compound, space group, system, theory, result
CuBSeS, I212121, holes, r2SCAN + SOC, Seebeck coefficient at 300 K (doping 1e+18 per cm³) 520 μV/K; Seebeck coefficient at 300 K (doping 1e+19 per cm³) 331 μV/K; Seebeck coefficient at 300 K (doping 1e+20 per cm³) 189 μV/K; Seebeck coefficient at 300 K (doping 1e+21 per cm³) 102 μV/K
KTl4I5, Immm, -, r2SCAN+rVV10 shifted to the HSE06 gap, refractive index at long wavelengths 2.25; electronic permittivity 5.08; refractive index at 589 nm 2.41; birefringence at long wavelengths 0.026; birefringence at 589 nm 0.043; Abbe number 10